DFT results

La4Co3Ga16 (P4/mmm) by r2SCAN → L* 82, a* 2, CIELAB yellow-blue coordinate b* -1, C*$_{ab}$ 2